r2SCAN+U gives Cu3InO6 (Cmmm) a net moment per magnetic atom with spins free to turn of 0.00 μB.